DFT results

When VPtS2Se2 [#156] is calculated with rev-vdW-DF2, the conventional cell volume (6 atoms) is 116.2 Å³.

We ran r²SCAN on Ca2V2O7 [P-1] and found that its conventional cell volume (Z = 2) is 289.0 Å³.

When ordered Sr0.5Ca0.5AuAs [#187] is calculated with r2SCAN+rVV10, the conventional cell volume (12 atoms) is 277.4 Å³ and the volume per atom is 23.12 Å³.

When Eu2Ti2O5 [#123] is calculated with r²SCAN, the conventional cell volume is 114.6 Å³, the number of atoms in the cell is 9 and the volume per atom is 12.73 Å³.